hybrid DFT (HSE06) run on MoV5Si2 in P-4m2 (remark: doubtful: it includes the strain energy of another functional's geometry) finished: formation energy = -0.56 eV/atom
r2SCAN+U shifted to the HSE06 gap run on Cr3Ti4(PO4)6 in P-1 finished: refractive index at long wavelengths = 1.79, electronic permittivity = 3.19, refractive index at 589 nm = 1.82, birefringence at long wavelengths = 0.050, birefringence at 589 nm = 0.058, onset of direct absorption at 1 per μm = 3.21 eV